Calculated properties

At the r²SCAN with HSE06 band edges level, crystalline HfZrC2 in contact with HfO2, with 4.5 interfacial O atoms per nm² (remark: a learned potential made the glass; doubtful) shows a p-type SBH of 4.594 eV.

According to r²SCAN with HSE06 band edges, Zn3Ni on amorphous ZrO2 (remark: a learned potential made the glass; doubtful) has a p-type SBH of 4.023 eV.

At the r²SCAN with HSE06 band edges level, Cu3Pt in contact with ZrO2 (remark: a learned potential made the glass; doubtful) shows a p-type SBH of 3.433 eV.

At the r²SCAN+rVV10 with HSE06 band edges level, P63/mmc C(0001) on Fm-3m PbTe(100) (remark: this method failed a lab check: a barrier's change between two metals on one substrate) shows a p-type SBH of 0.234 eV.

At the r²SCAN with hybrid band edges level, amorphous P0.7Hf0.3O2.35 on 4H-SiC (remark: a learned potential made the glass) shows a valence band offset of 4H-SiC with respect to P0.7Hf0.3O2.35 of 2.11 eV.

According to r²SCAN with HSE06 band edges, Ba3Ta on amorphous SiO2 (remark: a learned potential made the glass; doubtful) has a p-type SBH of 6.459 eV.

At the r²SCAN+rVV10 with HSE06 band edges level, the cubic VN(100)/orthorhombic BiInO3(110) interface (remark: this method failed a lab check: a barrier's change between two metals on one substrate) shows a p-type SBH of 2.56 eV.

According to r²SCAN with HSE06 band edges, crystalline WC in contact with ZrO2, with 4.5 interfacial O atoms per nm² (remark: a learned potential made the glass; doubtful) has a p-type SBH of 2.827 eV.

At the r²SCAN with HSE06 band edges level, Cu3Si in contact with HfO2 (remark: a learned potential made the glass; doubtful) shows a p-type SBH of 3.809 eV.

At the r²SCAN with HSE06 band edges level, crystalline Ta3Zr in contact with ZrO2, with 4.5 interfacial O atoms per nm² (remark: a learned potential made the glass; doubtful) shows a p-type SBH of 4.202 eV.

At the r²SCAN with HSE06 band edges level, FeZr in contact with HfO2 (remark: a learned potential made the glass; doubtful) shows a p-type SBH of 4.312 eV.

According to r²SCAN+rVV10 with HSE06 band edges, the tetragonal NbP(001)/cubic SrTiO3(110) interface (remark: this method failed a lab check: a barrier's change between two metals on one substrate) has a p-type SBH of 3.22 eV.